Calculated properties

r2SCAN+rVV10 run on orthorhombic RbPuTeBr2 (Cmcm) finished: net magnetic moment μ = 1.00 μB per atom
r²SCAN run on orthorhombic Ga2WN4 (Pna21) finished: net magnetic moment μ = 0.00 μB per atom